| Crystal | Space group | Functional | Remark | Formation energy [eV per atom] |
|---|---|---|---|---|
| Bi<sub>3</sub>Co<sub>5</sub>Mn<sub>3</sub>Ru | Imm2 | MACE-MPA-0 (machine-learned potential) | - | 0.24 |
| Li<sub>2</sub>Na<sub>2</sub>PaSe<sub>4</sub> | C2/m | r2SCAN | - | -1.49 |
| As<sub>6</sub>Ga<sub>7</sub>N | R3m | r2SCAN | - | -0.33 |
| B<sub>2</sub>S<sub>6</sub>Sr<sub>3</sub> | C2/c | r2SCAN+rVV10 | - | -1.63 |
| GeScZn<sub>2</sub> | P4/mmm | PBEsol | - | -0.46 |
| SrZrN2 | R-3m | HSE06 | - | -1.44 |
| Mn<sub>3</sub>NiZr<sub>2</sub> | R-3m | r2SCAN | - | -0.25 |
| Pd<sub>4</sub>PtTi<sub>2</sub> | C2/m | r2SCAN | - | -0.69 |
| Rh<sub>3</sub>Sn<sub>5</sub>Th<sub>2</sub> | Cmc2<sub>1</sub> | r2SCAN | - | -0.73 |
| RuAsSe | P21 | r2SCAN-L | - | -0.46 |
| ZrFe6P4 | P-6m2 | r2SCAN | - | -0.50 |
| B<sub>2</sub>Co<sub>2</sub>La | I4/mmm | r2SCAN | - | -0.44 |
| Ir<sub>2</sub>La<sub>3</sub>Si<sub>4</sub> | C2/m | r2SCAN | - | -0.98 |
| TlZnInCl4 | P21/m | r2SCAN+rVV10 | - | -1.26 |
| Zn4TeSe3 | P-43m | HSE06+D3 | - | -0.74 |
| AlCoFe<sub>2</sub>In<sub>2</sub>O<sub>10</sub>Sc | R3m | r2SCAN+U | - | -2.28 |
| PtSbTe3 | R-3m | r2SCAN+D4 | - | -0.20 |
| GaHf<sub>5</sub>Sn<sub>3</sub> | P6<sub>3</sub>/mcm | r2SCAN | - | -0.53 |
| La3Au4Ge4 | Immm | r2SCAN | - | -0.79 |
| BaBrPb | R-3m | r2SCAN | doubtful: it includes the strain energy of another functional's geometry | -1.60 |
| CaCd | Pnma | PBEsol | - | -0.31 |
| Li2CeAmMo4O16 | P-4 | r2SCAN+U | - | -2.44 |
| Ag2ZnSiSe4 | I-4 | HSE06 | - | -0.51 |
| LaAlGe | I41md | r2SCAN | - | -0.80 |